formula; symmetry; case; functional; mean atomic volume [Å3/atom]
Hf2TiZrN4; P2/m; -; TM; 11.2
tetragonal Ni8BaP4; I4/m, no. 87; -; r2SCAN; 13.5
tetragonal MnMgTe2; P-4m2, no. 115; -; r2SCAN; 32.6
orthorhombic FeHPO4; Pnma, no. 62; -; r2SCAN+U; 10.4
cubic Zr3ScO; Pm-3m, no. 221; -; r2SCAN; 18.8
monoclinic FeSbTe; P21/c, no. 14; +2.25% axial strain in the [100] direction; r2SCAN; 20.6
trigonal AlPd2Mg6; P-3m1, no. 164; -; r2SCAN; 18.0
monoclinic NbFeBa4O8; P21/c, no. 14; -; r2SCAN+U; 16.9